{"compound": "YZr₂Si₂", "space_group": "P4/mbm", "method": "r2SCAN", "energy above hull (E_hull) [meV atom⁻¹]": 120, "E_coh per atom [eV atom⁻¹]": 5.74, "total density of states (TDOS) at EF [per eV per atom]": 0.86, "γ_bare [mJ/(mol K²)]": 10.10, "density [g/cc]": 5.44}
{"compound": "La3PTe2", "space_group": "P-3m1", "method": "r2SCAN+rVV10", "energy above hull (E_hull) [meV atom⁻¹]": 11, "E_coh per atom [eV atom⁻¹]": 5.42, "total density of states (TDOS) at EF [per eV per atom]": 0.46, "γ_bare [mJ/(mol K²)]": 6.54, "density [g/cc]": 6.17, "formation energy per atom including spin-orbit coupling [eV atom⁻¹]": -1.878}
{"compound": "half-Heusler ZrRuSb", "method": "r2SCAN", "constant-volume heat capacity at 50 K [J/(mol K)]": 25.5, "constant-volume heat capacity at 100 K [J/(mol K)]": 53.7, "constant-volume heat capacity at 200 K [J/(mol K)]": 68.4, "constant-volume heat capacity at 298 K [J/(mol K)]": 72.0, "constant-volume heat capacity at 600 K [J/(mol K)]": 74.1, "constant-volume heat capacity at 1000 K [J/(mol K)]": 74.7}
{"compound": "AuSn₅Sb₄", "space_group": "I4/mmm", "method": "r2SCAN+rVV10", "energy above hull (E_hull) [meV atom⁻¹]": 49, "E_coh per atom [eV atom⁻¹]": 3.23, "total density of states (TDOS) at EF [per eV per atom]": 0.46, "γ_bare [mJ/(mol K²)]": 10.8, "density [g/cc]": 7.78, "formation energy per atom including spin-orbit coupling [eV atom⁻¹]": 0.008}
{"compound": "ordered MgIn₀.₅Ga₀.₅", "space_group": "Fm-3m", "method": "r2SCAN", "energy above hull (E_hull) [meV atom⁻¹]": 64, "E_coh per atom [eV atom⁻¹]": 2.26, "total density of states (TDOS) at EF [per eV per atom]": 0.28, "γ_bare [mJ/(mol K²)]": 1.30, "density [g/cc]": 4.64}
{"compound": "Ru₅Ir", "space_group": "Cmmm", "method": "PBEsol+DMFT", "electronic specific heat coefficient [mJ/(mol K²)]": 15.906}
{"compound": "MgIr₃Al₂", "space_group": "P4/mmm", "method": "r2SCAN", "energy above hull (E_hull) [meV atom⁻¹]": 5, "E_coh per atom [eV atom⁻¹]": 5.93, "total density of states (TDOS) at EF [per eV per atom]": 0.17, "γ_bare [mJ/(mol K²)]": 2.34, "density [g/cc]": 13.14, "formation energy per atom including spin-orbit coupling [eV atom⁻¹]": -0.864}
{"compound": "Pt₂Ni", "space_group": "I4₁/amd", "system": "(001) surface plane, 11.4 Å slab", "method": "PBEsol+DMFT", "electronic specific heat coefficient [mJ/(mol K²)]": 27.201}